Task: estimate the r²SCAN result for the (20-1) surface of Sr7PdGa16Te16Se16 (C2).
Answer: specific surface energy 0.37 J m-2

Q: What does BEEF-vdW give for hexagonal Zr$_{2}$SbP (11-20) (P6$_{3}$/mmc, No. 194) (9.5 Å film) (remark: doubtful: it includes the strain energy of another functional's geometry)?
A: The specific surface energy is 1.58 J m-2.

Q: What does r²SCAN give for the (001) surface of Ba8Sr7CaTi16O48 (I4mm) (another cut) (remark: may be polar)?
A: The specific surface energy is 1.16 J m-2.

Q: What does r²SCAN give for tetragonal Fe-Co compound Fe$_{2}$Co (110) (I4/mmm, No. 139)?
A: The specific surface energy is 2.69 J m-2.

Task: estimate the r²SCAN result for the (110) surface of Mg4Sc5Al (P4/mmm) (5.0 Å film).
Answer: specific surface energy 1.17 J m-2

Task: estimate the r²SCAN result for the (110) surface of CuSbF6 (Fm-3m) (ending in 2 F over CuSbF2).
Answer: specific surface energy 0.28 J m-2

Q: What does HSE give for rhombohedral Ti-Ni compound Ti$_{6}$Ni$_{7}$ (10-11) (R-3m, No. 166) (12.1 Å film) (remark: doubtful: it includes the strain energy of another functional's geometry)?
A: The specific surface energy is 2.53 J m-2.

Task: estimate the r²SCAN result for cubic titanium tantalum oxide Ti$_{3}$TaO (100) (Pm-3m, No. 221).
Answer: specific surface energy 2.00 J m-2

Q: What does HSE give for tetragonal La-Sc-Ag compound La$_{2}$ScAg (110) (P4mm, No. 99) (20.1 Å film) (remark: doubtful: it includes the strain energy of another functional's geometry)?
A: The specific surface energy is 0.75 J m-2.

Task: estimate the r²SCAN result for tetragonal Mn$_{2}$B (101) (I4/mcm, No. 140).
Answer: specific surface energy 2.35 J m-2

Task: estimate the r2SCAN+rVV10 result for orthorhombic silver zinc gallium telluride AgZnGaTe$_{3}$ (130) (C222$_{1}$, No. 20).
Answer: specific surface energy 0.41 J m-2

Q: What does r²SCAN give for chalcopyrite ZnSnAs$_{2}$ (100)?
A: The specific surface energy is 0.71 J m-2.

Q: What does AM05 give for rhombohedral rubidium platinum arsenide Rb$_{4}$PtAs$_{2}$ (11-20) (R-3m, No. 166) (5.8 Å film) (remark: doubtful: it includes the strain energy of another functional's geometry)?
A: The specific surface energy is 0.23 J m-2.

Task: estimate the r²SCAN result for the (010) surface of Y3Cu2 (Cmmm) (ending in half a plane of Y over Y and Cu).
Answer: specific surface energy 1.18 J m-2

Q: What does r²SCAN give for chalcopyrite ZnSiP$_{2}$ (102)?
A: The specific surface energy is 1.01 J m-2.

Q: What does r²SCAN give for the (001) surface of LiInNb3Cl9 (P-1) (ending in In over Cl)?
A: The specific surface energy is 0.21 J m-2.

Task: estimate the r²SCAN result for cubic Nb-Rh-Pd compound Nb$_{6}$RhPd (110) (Pm-3, No. 200) (terminated by a half-occupied layer of Nb over 2 Nb and RhPd).
Answer: specific surface energy 2.77 J m-2

Task: estimate the r²SCAN result for rhombohedral sodium silver aluminum fluoride Na$_{11}$AgAl$_{4}$F$_{24}$ (02-21) (R3, No. 146) (remark: perhaps lowered by a distortion).
Answer: specific surface energy 0.54 J m-2

Q: What does optB88-vdW give for tetragonal Ir-Rh compound Ir$_{4}$Rh (110) (I4/m, No. 87) (8.5 Å film) (remark: doubtful: it includes the strain energy of another functional's geometry)?
A: The specific surface energy is 3.38 J m-2.

Task: estimate the r²SCAN result for orthorhombic Ca$_{2}$Co$_{3}$RuGa$_{3}$Ge (001) (Pmm2, No. 25).
Answer: specific surface energy 1.13 J m-2

Task: estimate the r²SCAN result for the (001) surface of NbW2Mo8 (C2/m).
Answer: specific surface energy 3.25 J m-2

Q: What does RPBE give for the (221) surface of rock-salt InSe (Fm-3m)?
A: The specific surface energy is 0.02 J m-2.

Task: estimate the r²SCAN result for orthorhombic cadmium beryllium selenide CdBe$_{3}$Se$_{4}$ (110) (Pmn2$_{1}$, No. 31).
Answer: specific surface energy 0.38 J m-2

Task: estimate the GGA-PBEsol result for monoclinic Sr$_{2}$Bi$_{2}$O$_{2}$S$_{3}$ (010) (C2/m, No. 12) (7.9 Å film).
Answer: specific surface energy 0.61 J m-2